At the r²SCAN+U ΔSCF, scaled to measurement level, CuCaSrLi2PN4 (P2_1, No. 4) shows an estimated position of the lowest-energy 4f–5d absorption of trivalent cerium of 1.62 eV. At the r²SCAN+U ΔSCF, scaled to measurement level, La2SiO4Te (Pbcm) shows an estimated position of the lowest-energy 4f–5d absorption of trivalent cerium of 3.42 eV.